{"formula": "amorphous Mg52Al35Si13 oxide", "xc": "r²SCAN", "remark": "a learned potential made the glass", "formation energy [eV/atom]": -2.955}
{"formula": "amorphous SiO₂-MgO (47 mol% MgO, balance SiO₂)", "xc": "r²SCAN", "remark": "a learned potential made the glass", "formation energy [eV/atom]": -2.921}
{"formula": "amorphous Te₄₇Ge₃₅Ga₁₀Si₈", "xc": "r²SCAN+D3", "remark": "a learned potential made the glass", "formation energy [eV/atom]": 0.018}
{"formula": "amorphous Si₀.₉₄Y₀.₀₆O₁.₇₂N₀.₁₇", "xc": "r²SCAN", "remark": "a learned potential made the glass", "formation energy [eV/atom]": -2.753}